Calculated properties

Task: estimate the GGA-PBEsol result for CaB$_2$C$_2$ (I4/mcm, no. 140).
Answer: volume of the conventional unit cell (20 atoms) 209.5 Å³